DFT results

crystal & symmetry & case & functional & remark & result \\
\hline
Zr2Fe2In & Cmmm & - & r²SCAN & - & volume 18.2 Å³ per atom \\
Ba3La(CN2)2F5 & Cm & - & HSE & - & computed energy band gap 5.11 eV \\
HgBeS₂ & No. 8 & - & BEEF-vdW & - & effective mass of electrons 0.20 m_0 \\
Mn₂CoSi & No. 139 & - & SevenNet-l3i5 (machine-learned potential) & without LO-TO splitting & highest Γ-point phonon frequency 406 cm-1 \\
BaMg₂In & No. 129 & - & r²SCAN & - & size of the In NMR quadrupolar coupling CQ 35.1 MHz; maximum indium nuclear quadrupole resonance (NQR) frequency 5.85 MHz \\
ordered Sn₀.₅Ge₀.₅Se & No. 31 & uniaxial [100] strain of -0.5% & r²SCAN & - & directionally averaged hole effective mass (harmonic mean) 0.281 m_0 \\
Na₆VF₈ & No. 225 & - & r2SCAN+U & - & volume 13.0 Å³ per atom \\
YbPdO₃ & No. 63 & - & r²SCAN & - & spin polarization ratio at the Fermi level -100 % \\
a-Hf₂₆.₂La₁₂.₉O₃₉N₂₁.₉ & - & - & r2SCAN with HSE06's shift & a learned potential made the glass & computed Tauc gap 3.411 eV; refractive index n at λ = 633 nm 2.336 \\
ordered Bi₂Te₀.₅S₂.₅ & No. 12 & valence-band holes & r2SCAN + SOC & The undoped crystal's own electrons and holes change the coefficient by 10 μV/K or more up to 10¹⁸ per cm³ at 300 K, up to 10²⁰ at 600 K and up to 10²⁰ at 900 K, and the second set's often at heavier doping and lower temperature too. Those values, of which some even have their sign reversed, hang on the gap, and on giving electrons and holes the same relaxation time. r2SCAN usually makes a gap too narrow. HSE06 gives these bands a gap of 0.33 eV & Seebeck coefficient S at T = 300 K and doping concentration 1e+18 cm⁻³ 356 uV/K; Seebeck coefficient S at T = 300 K and doping concentration 1e+19 cm⁻³ 336 uV/K; Seebeck coefficient S at T = 300 K and doping concentration 1e+20 cm⁻³ 162 uV/K; Seebeck coefficient S at T = 300 K and doping concentration 1e+21 cm⁻³ 45 uV/K \\
Ti₂NiRu & No. 123 & - & r²SCAN & - & ρλ product along the least favorable axis 16.1 ×10⁻¹⁶ Ω m² \\
TiIr₂ & No. 65 & - & r2SCAN+D3(BJ)-ATM & - & heat of formation -0.86 eV/atom \\
Y3Ag2Sn4 & C2/m & - & r²SCAN & - & 4d-projected local density of states at the Fermi level per eV per yttrium atom 0.45; 4d-projected local density of states at the Fermi level per eV per silver atom 0.040; 5s-projected local density of states at the Fermi level per eV per tin atom 0.015; 5p-projected local density of states at the Fermi level per eV per tin atom 0.19 \\
Ba₃IrO₅ & No. 123 & - & r²SCAN & - & bulk modulus K 111 GPa \\
K₂BaNpTe₄ & No. 10 & - & r2SCAN+rVV10 shifted to the HSE06 gap & - & computed absorption onset energy minus bandgap 0.40 eV; E_onset (direct absorption, α = 10/μm) 1.70 eV; direct absorption coefficient at 589 nm 13 per μm; maximum theoretical PV efficiency for a 0.5-micrometer-thick absorber (direct absorption only) 21.3 % \\
Sc₂Ru₃Ga₅ & No. 15 & 99Ru Mössbauer resonance & r²SCAN & - & average Mössbauer isomer shift (IS) referenced to ruthenium metal -0.43 mm/s \\
SrMnO(BO₃) & No. 62 & at a temperature of 600 K & r2SCAN+U & - & cubic anharmonic force as a percentage of the harmonic force at classical thermal displacements 19; four-phonon share of heat-carrying phonon scattering in per cent 19; percent of lattice heat conduction due to interband phonon tunneling 30 \\
NbRu2P12 & C2/c & - & r²SCAN & - & elastic shear modulus 107 GPa; tensile modulus 258 GPa; Poisson's ratio 0.20; ρ_calc 4.73 g/cc; bulk modulus 143 GPa \\
Sr2SnS3 & C2/c & - & r2SCAN+rVV10 shifted to the HSE06 gap & - & computed absorption onset energy minus bandgap 0.08 eV; E_onset (direct absorption, α = 10/μm) 2.75 eV; direct absorption coefficient at 589 nm 0.00 per μm; maximum theoretical PV efficiency for a 0.5-micrometer-thick absorber (direct absorption only) 9.6 % \\
GaN/Al0.75Ga0.25N on GaN(0001) & - & - & HSE06 + SOC & - & conduction-band edge of Al₀.₇₅Ga₀.₂₅N above that of GaN 0.895 eV; computed bandgap of GaN 3.223 eV; computed bandgap of Al₀.₇₅Ga₀.₂₅N 4.544 eV \\
Rh₂In₃Sn & No. 42 & - & GGA-PBEsol & - & density of states N(E) averaged over approximately EF ± 0.4 eV 0.460 states/eV per atom; Hill shear modulus 41.80 GPa; aggregate Young's modulus Y (VRH) 111.4 GPa; highest Γ-point phonon frequency of the simulation cell 227.5 cm-1; Voigt-Reuss-Hill Poisson ratio ν_VRH 0.333; speed of sound (longitudinal, polycrystalline) 4.178 km s⁻¹ \\
FrMgGaF₆ & No. 74 & - & r²SCAN & - & electric field gradient Vzz at Ga 5.03 ×10²¹ V/m²; gallium electric field gradient (EFG) asymmetry parameter 0.03; size of the Ga NMR quadrupolar coupling CQ 20.8 MHz; maximum gallium nuclear quadrupole resonance (NQR) frequency 10.4 MHz \\
Zn₂Si₂As₃P & No. 5 & point defect O_P, Δμ at the growth limit of lowest defect ΔHf & r2SCAN with HSE06 band edges & - & formation energy with the Fermi level at midgap 2.21 eV \\
Ca₅Ga₂Sb₆ & No. 55 & - & r2SCAN + SOC & The undoped crystal's own electrons and holes change the coefficient by 10 μV/K or more up to 10¹⁹ per cm³ at 300 K, up to 10²⁰ at 600 K and up to 10²⁰ at 900 K, and the second set's often at heavier doping and lower temperature too. Those values, of which some even have their sign reversed, hang on the gap, and on giving electrons and holes the same relaxation time. r2SCAN usually makes a gap too narrow. HSE06 gives these bands a gap of 0.30 eV & conductivity-to-relaxation-time ratio (undoped, a direction, 300 K) 0.10 ×10¹⁸ per Ω m s; conductivity-to-relaxation-time ratio (undoped, a direction, 600 K) 0.51 ×10¹⁸ per Ω m s; conductivity-to-relaxation-time ratio (undoped, a direction, 900 K) 1.0 ×10¹⁸ per Ω m s; σb/τ (undoped, 300 K) 0.39 ×10¹⁸ per Ω m s; σb/τ (undoped, 600 K) 2.2 ×10¹⁸ per Ω m s; σb/τ (undoped, 900 K) 4.2 ×10¹⁸ per Ω m s \\